Compound	Symmetry	Functional	Result
La3Ni2Rh2Si4	Immm, orthorhombic	DFT-r2SCAN	electric field gradient Vzz at Ni 0.94 ×10²¹ V/m²; Ni-site field-gradient asymmetry parameter 0.07; absolute value of the nuclear quadrupole coupling constant of nickel 3.69 MHz; highest ν_NQR(Ni) 1.85 MHz; electric field gradient Vzz at Rh 13.9 ×10²¹ V/m²; Rh-site field-gradient asymmetry parameter 0.18
Ca2YRuO6	P21/c, monoclinic	DFT-r2SCAN	electric field gradient Vzz at Ca -2.62 ×10²¹ V/m²; Ca-site field-gradient asymmetry parameter 0.53; absolute value of the nuclear quadrupole coupling constant of calcium 2.58 MHz; highest ν_NQR(Ca) 0.537 MHz; electric field gradient Vzz at Y 2.60 ×10²¹ V/m²; Y-site field-gradient asymmetry parameter 0.85
Li2B12H12	P21/c, monoclinic	DFT-r2SCAN	electric field gradient Vzz at Li -0.057 ×10²¹ V/m²; Li-site field-gradient asymmetry parameter 0.67; absolute value of the nuclear quadrupole coupling constant of lithium 0.055 MHz; highest ν_NQR(Li) 0.030 MHz
Tl2BaCr2O8	R-3m, rhombohedral	DFT-r2SCAN	electric field gradient Vzz at Cr 0.49 ×10²¹ V/m²; Cr-site field-gradient asymmetry parameter 0.00; absolute value of the nuclear quadrupole coupling constant of chromium 1.78 MHz; highest ν_NQR(Cr) 0.891 MHz
CsNaWS4	P21/m, monoclinic	r2SCAN+rVV10	electric field gradient Vzz at Cs 4.27 ×10²¹ V/m²; Cs-site field-gradient asymmetry parameter 0.96; absolute value of the nuclear quadrupole coupling constant of cesium 0.354 MHz; highest ν_NQR(Cs) 0.068 MHz; electric field gradient Vzz at Na 0.51 ×10²¹ V/m²; Na-site field-gradient asymmetry parameter 0.72
YFe6Zn6	Immm	DFT-r2SCAN	electric field gradient Vzz at Y 2.73 ×10²¹ V/m²; Y-site field-gradient asymmetry parameter 0.30
C15H12ClNO5	P-1, triclinic	r2SCAN+rVV10	electric field gradient Vzz at N -2.40 ×10²¹ V/m²; N-site field-gradient asymmetry parameter 0.02; absolute value of the nuclear quadrupole coupling constant of nitrogen 1.19 MHz; highest ν_NQR(N) 0.897 MHz; electric field gradient Vzz at Cl 37.0 ×10²¹ V/m²; Cl-site field-gradient asymmetry parameter 0.21
C15H15AsMoO3Si	P-1	r2SCAN+rVV10	electric field gradient Vzz at As -22.1 ×10²¹ V/m²; As-site field-gradient asymmetry parameter 0.22; absolute value of the nuclear quadrupole coupling constant of arsenic 166 MHz; highest ν_NQR(As) 83.7 MHz
Sc4TiTa3N8	R-3m, rhombohedral	DFT-r2SCAN	electric field gradient Vzz at Ti -1.08 ×10²¹ V/m²; Ti-site field-gradient asymmetry parameter 0.00; absolute value of the nuclear quadrupole coupling constant of titanium 6.47 MHz; highest ν_NQR(Ti) 1.39 MHz; electric field gradient Vzz at Ta -3.69 ×10²¹ V/m²; Ta-site field-gradient asymmetry parameter 0.90
Al(OH)2I·2H2O	C2/c, monoclinic	r2SCAN+rVV10	electric field gradient Vzz at Al -1.50 ×10²¹ V/m²; Al-site field-gradient asymmetry parameter 0.52; absolute value of the nuclear quadrupole coupling constant of aluminum 5.30 MHz; highest ν_NQR(Al) 1.52 MHz; electric field gradient Vzz at I 5.37 ×10²¹ V/m²; I-site field-gradient asymmetry parameter 0.65
KPb2YBr8	P2/m, monoclinic	r2SCAN+rVV10	electric field gradient Vzz at K 0.73 ×10²¹ V/m²; K-site field-gradient asymmetry parameter 0.51; absolute value of the nuclear quadrupole coupling constant of potassium 1.07 MHz; highest ν_NQR(K) 0.558 MHz; electric field gradient Vzz at Pb -7.96 ×10²¹ V/m²; Pb-site field-gradient asymmetry parameter 0.48
Rh2NiSb	Pmmn, orthorhombic	DFT-r2SCAN	electric field gradient Vzz at Sb 3.14 ×10²¹ V/m²; Sb-site field-gradient asymmetry parameter 0.39; absolute value of the nuclear quadrupole coupling constant of antimony 41.2 MHz; highest ν_NQR(Sb) 12.0 MHz
BaCu4TiO(PO4)4	P4/nmm, tetragonal	r2SCAN+U	electric field gradient Vzz at P 1.96 ×10²¹ V/m²; P-site field-gradient asymmetry parameter 0.23
Zr3NiGa3	C2/m, monoclinic	DFT-r2SCAN	electric field gradient Vzz at Ni 3.71 ×10²¹ V/m²; Ni-site field-gradient asymmetry parameter 0.40; absolute value of the nuclear quadrupole coupling constant of nickel 14.5 MHz; highest ν_NQR(Ni) 7.46 MHz
VNi12Si3	P4/mmm, tetragonal	DFT-r2SCAN	electric field gradient Vzz at V 2.03 ×10²¹ V/m²; V-site field-gradient asymmetry parameter 0.00; absolute value of the nuclear quadrupole coupling constant of vanadium 2.55 MHz; highest ν_NQR(V) 0.547 MHz
Pd6AuAs	C2/m, monoclinic	DFT-r2SCAN	electric field gradient Vzz at As -7.34 ×10²¹ V/m²; As-site field-gradient asymmetry parameter 0.00; absolute value of the nuclear quadrupole coupling constant of arsenic 55.2 MHz; highest ν_NQR(As) 27.6 MHz
La4In3Sn	I4/mmm, tetragonal	DFT-r2SCAN	electric field gradient Vzz at La 1.11 ×10²¹ V/m²; La-site field-gradient asymmetry parameter 0.32; absolute value of the nuclear quadrupole coupling constant of lanthanum 5.51 MHz; highest ν_NQR(La) 1.17 MHz; electric field gradient Vzz at Sn 0.46 ×10²¹ V/m²; Sn-site field-gradient asymmetry parameter 0.00
BiFeSbO6	P-3, trigonal	r2SCAN+U	electric field gradient Vzz at Fe 3.50 ×10²¹ V/m²; Fe-site field-gradient asymmetry parameter 0.00; electric field gradient Vzz at Sb 5.23 ×10²¹ V/m²; Sb-site field-gradient asymmetry parameter 0.00; absolute value of the nuclear quadrupole coupling constant of antimony 68.7 MHz; highest ν_NQR(Sb) 20.6 MHz
Ag5(AsO4)Se	P4/nmm, tetragonal	DFT-r2SCAN	electric field gradient Vzz at As -0.38 ×10²¹ V/m²; As-site field-gradient asymmetry parameter 0.00; absolute value of the nuclear quadrupole coupling constant of arsenic 2.84 MHz; highest ν_NQR(As) 1.42 MHz; electric field gradient Vzz at O 10.9 ×10²¹ V/m²; O-site field-gradient asymmetry parameter 0.11
Sc3Ni2RuGa3	P-62m	DFT-r2SCAN	electric field gradient Vzz at Ga 6.50 ×10²¹ V/m²; Ga-site field-gradient asymmetry parameter 0.14; absolute value of the nuclear quadrupole coupling constant of gallium 26.9 MHz; highest ν_NQR(Ga) 13.5 MHz
β-NaFeO2-type LiInS2	-	DFT-r2SCAN	electric field gradient Vzz at Li 0.014 ×10²¹ V/m²; Li-site field-gradient asymmetry parameter 0.71; absolute value of the nuclear quadrupole coupling constant of lithium 0.013 MHz; highest ν_NQR(Li) 0.007 MHz; electric field gradient Vzz at In 0.74 ×10²¹ V/m²; In-site field-gradient asymmetry parameter 0.85
Cs2(N3)Cl	P4/mbm	r2SCAN+rVV10	electric field gradient Vzz at Cs -1.58 ×10²¹ V/m²; Cs-site field-gradient asymmetry parameter 0.00; absolute value of the nuclear quadrupole coupling constant of cesium 0.131 MHz; highest ν_NQR(Cs) 0.028 MHz; electric field gradient Vzz at Cl 0.187 ×10²¹ V/m²; Cl-site field-gradient asymmetry parameter 0.01
Mo2FeCo3	P63/mmc	DFT-r2SCAN	electric field gradient Vzz at Co 3.50 ×10²¹ V/m²; Co-site field-gradient asymmetry parameter 0.93; absolute value of the nuclear quadrupole coupling constant of cobalt 35.6 MHz; highest ν_NQR(Co) 6.91 MHz
EuMgPb2	P4/mmm, tetragonal	DFT-r2SCAN	electric field gradient Vzz at Eu -1.82 ×10²¹ V/m²; Eu-site field-gradient asymmetry parameter 0.00; absolute value of the nuclear quadrupole coupling constant of europium 39.8 MHz; highest ν_NQR(Eu) 11.9 MHz; electric field gradient Vzz at Mg 0.21 ×10²¹ V/m²; Mg-site field-gradient asymmetry parameter 0.00